DFT results

Within r²SCAN+rVV10, Hg2Cd3ZnF12 (space group Pmm2) is found to have a net magnetic moment of 0.00 μB/formula unit.